La16Mg3Ni4Al (R3m) | r²SCAN | NN La–Ni separation: 2.89 Å | distance between nearest magnesium atoms: 3.07 Å | NN Mg–Al separation: 3.11 Å | NN La–Al separation: 3.36 Å | NN La–Mg separation: 3.49 Å
Zr2FeRh (P4/mmm) | r²SCAN | NN Zr–Fe separation: 2.81 Å | NN Zr–Rh separation: 2.81 Å
In5S7 (C2/m) | r²SCAN | NN In–S separation: 2.48 Å
Ca2C2H (C2/c) | r²SCAN | distance between nearest carbon atoms: 1.28 Å | NN Ca–H separation: 2.40 Å
FrRaBi (Pnma) | r²SCAN+rVV10 | NN Ra–Bi separation: 3.60 Å | NN Fr–Bi separation: 4.02 Å
Mg8Zn3Ga2 intermetallic (Cmmm, no. 65) | r²SCAN | NN Mg–Ga separation: 2.71 Å | NN Mg–Zn separation: 2.81 Å
IrPt4Cu3 intermetallic (I4/mmm, no. 139) | r²SCAN | NN Pt–Cu separation: 2.66 Å | NN Ir–Pt separation: 2.70 Å
chromium hafnium selenide CrHfSe4 (C2/m, no. 12) | r²SCAN+rVV10 | NN Cr–Se separation: 2.53 Å | NN Hf–Se separation: 2.63 Å